Simulation summary

Crystal & Space group & Theory & Result \\
\hline
orthorhombic Ti₃MoAl₈ & Imm2, No. 44 & PET-OMat-S (machine-learned potential) & unit cell volume (24 atoms) 377.6 Å³ \\
monoclinic Ag₂CdSnSeS₃ & Cm, No. 8 & r2SCAN meta-GGA & unit cell volume (16 atoms) 405.4 Å³ \\
tetragonal Zn₆Mn₂As₂Te₅ & I-4m2, No. 119 & r2SCAN+rVV10 & cell volume 758.7 Å³; number of atoms in the cell 30; volume per atom 25.29 Å³ \\
CuI & Cmcm & DFT (PBEsol) & unit cell volume (Z = 4) 184.7 Å³ \\